First-principles data

- CaGe(PO4)2 (space group #15): r²SCAN unit cell volume 553.4 Å³, number of formula units Z 4
- Au2Al (space group #11): r²SCAN unit cell volume 103.7 Å³, number of formula units Z 2
- SiGe7 (space group P-43m): Tersoff (force field) unit cell volume 178.2 Å³, number of formula units Z 1, volume per atom 22.28 Å³
- Co7Ni (space group #187): r²SCAN unit cell volume (Z = 1) 85.04 Å³
- Tl2MgCl4 (space group I4/mmm): r²SCAN unit cell volume (Z = 2) 390.3 Å³
- ScGaSe2Te (space group R3m): optB88-vdW unit cell volume (hexagonal axes, Z = 3) 387.3 Å³
- Cd3BeTe4 (space group #121): r²SCAN unit cell volume (Z = 2) 505.0 Å³
- PdGa2Br4Cl2 (space group #139): PET-OMAD-S (machine-learned potential) unit cell volume 456.3 Å³, number of formula units Z 2
- Pb5Se6 (space group #166): r2SCAN+rVV10 unit cell volume (hexagonal axes, 33 atoms) 937.2 Å³
- Mg2AlSi2 (space group #71): CHGNet 0.3.0 (machine-learned potential) unit cell volume (10 atoms) 187.1 Å³
- Na2B3 (space group #139): r2SCAN+rVV10 unit cell volume 238.8 Å³, number of atoms in the cell 20
- Pr2O2S (praseodymium oxysulphide) (space group #164): GGA-PBEsol unit cell volume (Z = 1) 87.15 Å³, volume per atom 17.43 Å³